Compound; Symmetry; System; Method; Remark; Result
YPSe4; P-1; at 1.5 GPa; rVV10; -; calculated band gap 0.74 eV
rock-salt SnS; Fm-3m, no. 225; conduction electrons; r²SCAN+SOC; The undoped crystal's own electrons and holes change the coefficient by 10 μV/K or more up to 10¹⁹ per cm³ at 300 K, up to 10²⁰ at 600 K and up to 10²⁰ at 900 K, and the second set's often at heavier doping and lower temperature too. Those values hang on the gap, and on giving electrons and holes the same relaxation time. r2SCAN usually makes a gap too narrow. HSE06 gives these bands a gap of 0.15 eV; "Seebeck coefficient (1e+18 cm⁻³ doping, 300 K) -149 μV/K; Seebeck coefficient (1e+19 cm⁻³ doping, 300 K) -252 μV/K; Seebeck coefficient (1e+20 cm⁻³ doping, 300 K) -92 μV/K; Seebeck coefficient (1e+21 cm⁻³ doping, 300 K) -25 μV/K"
Fr2S3; Cmc21, no. 36; -; r²SCAN+rVV10 shifted to the HSE06 gap; -; "RI at 589 nm (along a) 2.26; nb(589 nm) 1.97; refractive index along the c axis at 589 nm 2.04"
YMoGe; Pnma, no. 62; -; DFT-r2SCAN; -; worst-axis ρ0λ 36.6 ×10⁻¹⁶ Ω m²
Sc12C5S; C2/m, no. 12; -; DFT-r2SCAN; -; "shear modulus of elasticity 41.4 GPa; Young's modulus of elasticity 106 GPa; Poisson's ratio 0.29; density ρ 3.19 g/cc; inverse volume compressibility 81.7 GPa; universal anisotropy index (5G_V/GR + KV/KR − 6) 4.1"
NaIO2F2; Cmcm, no. 63; -; DFT-r2SCAN; -; "shear modulus of elasticity 13.8 GPa; Young's modulus of elasticity 36.2 GPa; Poisson's ratio 0.31; density ρ 3.92 g/cc; inverse volume compressibility 31.0 GPa; universal anisotropy index (5G_V/GR + KV/KR − 6) 3.9"
AgSn2(PO4)3; R-3c, no. 167; -; DFT-r2SCAN; -; "shear modulus of elasticity 57.1 GPa; Young's modulus of elasticity 151 GPa; Poisson's ratio 0.32; density ρ 4.28 g/cc; inverse volume compressibility 137 GPa; universal anisotropy index (5G_V/GR + KV/KR − 6) 0.14"
CaNiO3; Pm-3m, no. 221; -; DFT-PBEsol; -; spin polarization near the Fermi level -64.27 %
CaFeV(P2O7)2; P1, no. 1; -; r²SCAN+U; -; "principal EFG component Vzz at the Ca site -3.63 ×10²¹ V/m²; EFG asymmetry (Ca) 0.81; magnitude of the Ca quadrupole coupling constant 3.59 MHz; highest NQR transition frequency for Ca 0.714 MHz; principal EFG component Vzz at the Fe site 3.93 ×10²¹ V/m²; EFG asymmetry (Fe) 0.88"
TaP4; C2/c, no. 15; -; DFT-r2SCAN; -; "density of states at the Fermi level with spin-orbit coupling 0.33 per eV per atom; cohesive energy with SOC 4.59 eV per atom"
ordered Hf0.5Zr0.5O2; Pc, no. 7; defect pair of Zr-site Al and Zr-site La, an ordered alloy; DFT-HSE06; the host may rearrange around Al_Zr–La_Zr(0); net spin moment at charge 0 0 μ_B
SmPdSn; Pnma; (001) surface, ending in Sm over PdSn; DFT-r2SCAN; -; vacuum work function 3.16 eV
SrYSi4N7(11-20) slab; P63mc, no. 186; terminated by N (out of SiN2) over SiN (out of SiN2) and SrYSi2N3, from the bulk band edges; DFT-r2SCAN; -; conduction band minimum below the vacuum level 2.68 eV
ordered CdTe0.2Se0.8; P3m1, no. 156; -; AMSET without the carriers' screening of phonons (r²SCAN's bands fitted to HSE06's, with spin-orbit coupling); -; "μh (AMSET, 600 K) 21 cm²/(V s); peak thermoelectric power factor (PF) for holes calculated with AMSET at 600 K 1.9 μW/(cm K²); S (AMSET, p = 10¹⁹ cm⁻³, T = 600 K) 240 μV/K; ZT_max (p-type, T = 600 K, κph assumed) 0.10; second-best-axis μp at 600 K computed with AMSET 32 cm²/(V s); polar optical phonon scattering rate of holes in the pure crystal at 600 K 162.9 per ps"
Sc2W2C3(001) slab; C2/m, no. 12; 15.5 Å film; DFT (LDA); -; near-Fermi-level density of states (DOS, window half-width ≈ 0.2 eV) 0.534 states/eV per atom
RbBiCr4O14; P21/c, no. 14; Bi-site Sn, in equilibrium with the phases into which the crystal would decompose; r²SCAN with HSE06 band edges; -; "defect formation energy at the valence band maximum (q = 0) 1.99 eV; defect formation energy at the valence band maximum (q = -1) 4.80 eV"
AuCuIn; I4mm, no. 107; -; DFT (LDA); -; "near-Fermi-level density of states (DOS, window half-width ≈ 0.2 eV) 0.290 states/eV per atom; ⟨vF⟩ 11.35 10⁵ m/s"
Y2Al3Si2; C2/m, no. 12; -1.2% biaxial strain in the (100) plane; mBEEF; -; calculated band gap 0.00 eV
Nb2Si2O8(SO4); Cc; -; DFT-r2SCAN; -; "frequency of the most intense Raman mode 1056 1/cm; area fraction of the most intense Raman line in per cent 19; differential Raman cross section per unit volume of the strongest line 110 ×10⁻⁹ per cm per sr; Raman scattering efficiency integrated over the whole spectrum 600 ×10⁻⁹ per cm per sr; mean optical dielectric constant 3.17"
Ag2PbBiF8; P-1, no. 2; -; DFT-r2SCAN; -; g(EF) 0.58 per eV per atom
HfCu4Be; R3m; -; DFT-r2SCAN; -; worst-axis ρ0λ 82.1 ×10⁻¹⁶ Ω m²
Hf2NiSb; P21/m, no. 11; -; DFT-r2SCAN; -; "mean Bader charge on hafnium atoms 1.46 e; mean Bader charge on nickel atoms -1.56 e; mean Bader charge on antimony atoms -1.36 e"
YCoSiN; P4/nmm; -; DFT-r2SCAN; -; "bare intraband plasma frequency ħω_p 3.49 eV; lowest plasmon energy 17.95 eV; αs (opaque sample) 64 %; luminous transmittance of a 10 nm thick film 45 %; hyperbolic spectral bandwidth Δ(ħω) 0.00 eV; average interband contribution to Im(ε) in the 800–2500 nm range 6.1"
Bi3TaO7; P-1, no. 2; Bi-site Sn, site 2i at 0.27 0.54 0.87; r²SCAN with HSE06 band edges; -; "zero-phonon energy for electron capture at a centre of charge 0 2.61 eV; Franck-Condon shift dFC for capture of an electron by a center of charge 0 1.16 eV; average phonon energy for electron capture in charge state 0 48 meV; lower bound to the Huang-Rhys S factor for electron capture at a centre in charge state 0 24.4; classical barrier for nonradiative electron capture in the 0 charge state 0.45 eV; photoluminescence peak energy for radiative recombination of a conduction-band electron with the defect in charge state 0 1.45 eV"